Simulation summary

AlB3P4 (space group Imm2) by PBE+D3(BJ) → unit cell volume 269.0 Å³, number of atoms in the cell 16
BaPbSO6 (space group P312) by DFT-PBEsol → volume of the unit cell 130.6 Å³, number of atoms in the cell 9, volume per atom 14.51 Å³
TaNb2GaC2 (space group P63/mmc) by DFT-r2SCAN → conventional cell volume (12 atoms) 159.2 Å³, volume per atom 13.27 Å³
B33 ZrNi (space group Cmcm) by DFT-r2SCAN → unit cell volume (8 atoms) 132.3 Å³
ordered TiIrSi0.25Ge0.75 (space group Pm) by DFT-HSE06 → volume of the unit cell (12 atoms) 179.0 Å³
Ti4Rh3Pd (space group Pmma) by DFT-r2SCAN → unit cell volume (16 atoms) 239.2 Å³, volume per atom 14.95 Å³
Ba4SO3 (space group Pm-3m) by DFT (LDA) → cell volume 188.0 Å³, number of atoms in the cell 8, volume per atom 23.51 Å³
LaCuSb2 (space group I4/mmm) by DFT-r2SCAN → cell volume V (16 atoms) 402.6 Å³
Al6Te2Se3S (space group P3m1) by r2SCAN+D3(BJ) → cell volume V (Z = 1) 315.6 Å³
lithium zinc nitride (space group F-43m) by CHGNet 0.3.0 (machine-learned potential) → unit cell volume 119.5 Å³, number of atoms in the cell 12, volume per atom 9.957 Å³
SrAg2SnS3Se (space group P1) by PET-OMat-S (machine-learned potential) → unit cell volume (Z = 1) 205.2 Å³, volume per atom 25.64 Å³
CdSn2As2 (space group F222) by r2SCAN+rVV10 → cell volume V (120 atoms) 3520 Å³
Na12Hg (space group Im-3) by DFT-r2SCAN → unit cell volume (Z = 2) 908.7 Å³
Au2GaAlSe4 (space group I-42m) by r2SCAN+D3(BJ) → unit cell volume 387.2 Å³, number of formula units Z 2, volume per atom 24.20 Å³
Hf2Ti2NbN5 (space group Cm) by DFT-PBEsol → unit cell volume 208.7 Å³, number of atoms in the cell 20
Zn4SnGe3N8 (space group P1) by DFT-HSE06 → unit cell volume 190.0 Å³, number of formula units Z 1
GdAuF6 (space group R-3) by SevenNet-l3i5 (machine-learned potential) (remark: doubtful: it relaxed to a cell whose proportions differ from the given one's by over 8%) → unit cell volume (hexagonal axes) 396.0 Å³, number of atoms in the cell 24
V4W5Mo (space group C2/m) by DFT-r2SCAN → volume of the unit cell (20 atoms) 296.4 Å³
Ba2BiTaO6 (space group P4/mmm) by SevenNet-0 (machine-learned potential) → unit-cell volume 163.0 Å³, number of atoms in the cell 10
CsThS2F (space group P21/m) by DFT-PBEsol → cell volume V (10 atoms) 307.0 Å³, volume per atom 30.70 Å³
SrCu2O2 (space group I41/amd) by MACE-MPA-0 (machine-learned potential) → cell volume (20 atoms) 301.5 Å³
ScInSe3 (space group Cmc21) by r2SCAN+rVV10 → conventional cell volume 532.0 Å³, number of formula units Z 4
AuPd2Sn (space group Ama2) by DFT-PBEsol → conventional cell volume 263.9 Å³, number of atoms in the cell 16
K4P2S6 (space group C2/m) by DFT-r2SCAN → unit cell volume 706.8 Å³, number of formula units Z 2
SrAg6As2 (space group P4/mmm) by DFT-r2SCAN → conventional cell volume (9 atoms) 180.4 Å³
RbK3S2 (space group P-4m2) by DFT-HSE06 → conventional cell volume 212.8 Å³, number of formula units Z 1, volume per atom 35.46 Å³
IrNb3Mo2Te8 (space group Cm) by r2SCAN+rVV10 → volume of the conventional unit cell (56 atoms) 1405 Å³
Ga3BP3Sb (space group Amm2) by DFT-PBEsol → unit-cell volume 313.9 Å³, number of atoms in the cell 16
W2GeSi3 (space group C2) by DFT-r2SCAN → volume of the conventional unit cell 165.3 Å³, number of formula units Z 2, volume per atom 13.78 Å³
PdGa2Br4Cl4 (space group C2/m) by r2SCAN+rVV10 → cell volume 623.9 Å³, number of formula units Z 2, volume per atom 28.36 Å³
RuCo3 (space group P-3m1) by DFT-r2SCAN → volume of the unit cell 92.78 Å³, number of formula units Z 2
CoPt5 (space group P4/mmm) by DFT (LDA) → conventional cell volume 84.32 Å³, number of formula units Z 1, volume per atom 14.05 Å³